Simulation summary

According to r²SCAN+rVV10 with HSE06 band edges, a Tm dopant on a Mo site (TmMo) in 3R-molybdenum ditelluride in R3m (in the growth limit that most favours this defect) (remark: further charges may be stable) has a charge-state 0 formation energy (EF at the VB maximum) of 2.62 eV and a charge-state -1 formation energy (EF at the VB maximum) of 2.85 eV.